Calculated properties

orthorhombic PdK2S2 in Cmc21, no. 36 by DFT-PBEsol → K_0 36 GPa
monoclinic V2AlO6 in P21, no. 4 by r2SCAN+U → K_0 184 GPa